DFT results

Ba3Sc2H2O5 (I4/mmm) by r²SCAN → computed band gap 4.15 eV
RbLaO2 (R-3m) by r²SCAN → one-dimensional r.m.s. amplitude of vibration of rubidium atoms at 0 K 0.051 Å, one-dimensional r.m.s. amplitude of vibration of lanthanum atoms at 0 K 0.034 Å, one-dimensional r.m.s. amplitude of vibration of oxygen atoms at 0 K 0.064 Å
Mg₃InGaO₆ (R3m), at 600 K by r²SCAN → lattice heat conductivity 10 W m⁻¹ K⁻¹, lattice thermal conductivity κl in the absence of isotopic disorder 10 W m⁻¹ K⁻¹, phonon thermal conductivity κph in grains of size 100 nm 7.0 W m⁻¹ K⁻¹, lattice thermal diffusivity 3.1 mm²/s, isochoric heat capacity per unit volume 3.26 MJ/(m³ K), specific-heat-weighted anharmonic phonon linewidth in percent of frequency 2.5
Ni₂Al (Fd3̄m) by optB88-vdW → formation energy per atom -0.27 eV atom⁻¹
Ca₂MgSb₂ (Cmc2₁), hole carriers by r²SCAN+SOC (remark: The undoped crystal's own electrons and holes change the coefficient by 10 μV/K or more up to 10¹⁸ per cm³ at 900 K, and the second set's often at heavier doping and lower temperature too. Those values hang on the gap, and on giving electrons and holes the same relaxation time. r2SCAN usually makes a gap too narrow. HSE06 gives these bands a gap of 0.85 eV) → S (900 K, doping 1e+18 cm⁻³) 287 uV/K, S (900 K, doping 1e+19 cm⁻³) 347 uV/K, S (900 K, doping 1e+20 cm⁻³) 181 uV/K, S (900 K, doping 1e+21 cm⁻³) 69 uV/K
α-quartz SiO₂ (P3₂21), S-for-O substitution next to Na at an interstitial site (S(O)–Naᵢ) by HSE06 (remark: S_O–Na_i(+3) may not be converged; the host may rearrange around S_O–Na_i(+3)) → (3+/0) charge transition level above the VBM 2.25 eV, (3+/0) charge transition level below the CBM 5.53 eV
Cu₁₄AuGa (Amm2) by r²SCAN → N_3d(EF) of Cu in states/(eV·Cu atom) 0.10, N_5d(EF) of Au in states/(eV·Au atom) 0.096, N_4s(EF) of Ga in states/(eV·Ga atom) 0.062, N_4p(EF) of Ga in states/(eV·Ga atom) 0.48
HfZr3O8 (P1), Hf vacancy by HSE06 (remark: further charges may be stable) → (2+/+) charge transition level above the VBM 0.50 eV, (2+/+) charge transition level below the CBM 5.05 eV, (+/0) charge transition level above the VBM 0.96 eV, (+/0) charge transition level below the CBM 4.59 eV, (0/-) charge transition level above the VBM 1.70 eV, (0/-) charge transition level below the CBM 3.86 eV
K₆AmO₆ (R3̄) by r²SCAN → valence band effective density of states Nv at 300 K 7e+20 per cm³, E(VB) − E(VB−1) in the spin channel of the valence-band maximum 0.00 eV, splitting between the highest spin-up and highest spin-down valence states 0.99 eV
orthorhombic PtGe₂(101)/cubic KCl(100) junction by r²SCAN+rVV10 → smallest cross-interface atomic separation 2.88 Å, interface dipole Δ 1.49 eV
Mo₄N₂H(011̄2) surface (R3m) by PBEsol → specific surface energy 2.63 J/m²
InAlTe₃ (Cc), missing Al atom (v(Al)), in the growth that favours it most by r²SCAN+rVV10 with HSE06 band edges → defect formation energy of the +1 charge state for EF at the valence band edge 1.16 eV, defect formation energy of the 0 charge state for EF at the valence band edge 1.36 eV, defect formation energy of the -1 charge state for EF at the valence band edge 1.85 eV, defect formation energy of the -2 charge state for EF at the valence band edge 2.90 eV, defect formation energy of the -3 charge state for EF at the valence band edge 4.21 eV
LaBO₃ (Cmcm) by r²SCAN → average atomic basin volume of lanthanum from Bader analysis 18.2 Å^3, average atomic basin volume of boron from Bader analysis 1.2 Å^3, average atomic basin volume of oxygen from Bader analysis 14.5 Å^3
h-BN, C-for-N substitution next to a missing B atom (C(N)–v(B)) by HSE06 (remark: C_N–v_B(+1) can rearrange into a lower defect; C_N–v_B can rearrange into a lower defect; v_B can rearrange into a lower defect) → E_bind for C(N)⁺ + v(B)⁰ ⇌ (C(N)–v(B))⁺ (energy released on pairing) 5.28 eV
cubic ScNiSb(110) with a cubic Li₂Se(110) overlayer by r²SCAN+rVV10 with HSE06 band edges → band offset VBM(film) − VBM(substrate) -3.21 eV, band offset CBM(film) − CBM(substrate) 0.110 eV
Ti₂NbSi₂ (P4/mbm) by r²SCAN → mean interband ε″ (800–2500 nm) 35